Calculations on Zr$_{4}$Rh$_{3}$Ir [I4/mmm] with r2SCAN yield a unit-cell volume of 283.8 Å³ and a number of atoms in the cell of 16. With r²SCAN+rVV10, we obtain for Zn$_{3}$SnO$_{5}$ [Pmma] a unit-cell volume of 427.0 Å³, a number of atoms in the cell of 36 and a volume per atom of 11.86 Å³. Calculations on Pd6Pt [C2/m] with SG4 yield a unit-cell volume of 203.8 Å³ and a number of formula units Z of 2. Calculations on ZrGeSi [Cmcm] with r2SCAN yield a unit-cell volume of 210.1 Å³ and a number of formula units Z of 4. Calculations on CdInAlS$_{4}$ [I$\bar{4}$] with r2SCAN yield a unit-cell volume (14 atoms) of 338.4 Å³. With r2SCAN, we obtain for In$_{4}$PAsSb$_{2}$ [P3m1] a unit-cell volume of 248.6 Å³, a number of atoms in the cell of 8 and a volume per atom of 31.07 Å³. Calculations on half-Heusler LiAuSb with LDA yield a unit-cell volume (Z = 4) of 245.7 Å³ and a volume per atom of 20.47 Å³. With MACE-MPA-0 (machine-learned potential), we obtain for YNiAlGa [Cmc2$_{1}$] a unit-cell volume of 281.1 Å³, a number of atoms in the cell of 16 and a volume per atom of 17.57 Å³. With r2SCAN, we obtain for BePb$_{4}$SSe$_{4}$ [R3m] a unit-cell volume (hexagonal axes) of 968.5 Å³ and a number of formula units Z of 3. Calculations on AgTcH$_{2}$F$_{8}$ [P$\bar{1}$] with r²SCAN+rVV10 yield a unit-cell volume of 148.1 Å³ and a number of formula units Z of 1. Calculations on CdHg$_{2}$SSe$_{2}$ [Cmc2$_{1}$] with PET-OMat-S (machine-learned potential) yield a unit-cell volume (24 atoms) of 700.9 Å³ and a volume per atom of 29.21 Å³. With r²SCAN+rVV10, we obtain for Mg$_{2}$CdTe$_{3}$ [P3m1] a unit-cell volume of 202.7 Å³ and a number of formula units Z of 1. With HSE06, we obtain for anatase-type ZrO$_{2}$ [I4$_{1}$/amd] a unit-cell volume of 170.8 Å³ and a number of formula units Z of 4. With r2SCAN, we obtain for Li$_{3}$AuC$_{4}$ [C2/m] a unit-cell volume of 224.5 Å³, a number of formula units Z of 2 and a volume per atom of 14.03 Å³. With r2SCAN, we obtain for Tm3InN [Pm-3m] a unit-cell volume of 103.8 Å³ and a number of atoms in the cell of 5. With PET-OMat-S (machine-learned potential), we obtain for ordered Hf$_{0.5}$Zr$_{0.5}$Mo$_{2}$ [F$\bar{4}$3m] a unit-cell volume of 437.4 Å³ and a number of atoms in the cell of 24. With r2SCAN, we obtain for ordered Ga$_{0.5}$Al$_{0.5}$P [Cm] a unit-cell volume of 341.6 Å³ and a number of atoms in the cell of 16. With r2SCAN, we obtain for LaRh$_{2}$Pd$_{4}$ [I4/mmm] a unit-cell volume (Z = 2) of 238.6 Å³. With PET-OMAD-S (machine-learned potential), we obtain for W$_{3}$GeO$_{8}$ [Immm] a unit-cell volume (24 atoms) of 257.1 Å³. With rev-vdW-DF2, we obtain for CuS$_{2}$C$_{2}$O$_{6}$H$_{6}$ [P$\bar{1}$] a unit-cell volume (17 atoms) of 191.3 Å³ and a volume per atom of 11.26 Å³. With RPBE, we obtain for ordered Hf$_{0.5}$Ti$_{0.5}$N [P4/mmm] a unit-cell volume (4 atoms) of 44.16 Å³. Calculations on Mg$_{4}$IrPtIn$_{2}$ [P$\bar{6}$m2] with PBEsol yield a unit-cell volume of 153.8 Å³ and a number of atoms in the cell of 8. With r2SCAN, we obtain for Ga$_{3}$As$_{2}$Sb [Imm2] a unit-cell volume of 296.1 Å³ and a number of formula units Z of 2. Calculations on RhZn$_{2}$Ga [P6$_{3}$/mmc] with PET-OMat-S (machine-learned potential) yield a unit-cell volume of 125.4 Å³ and a number of atoms in the cell of 8.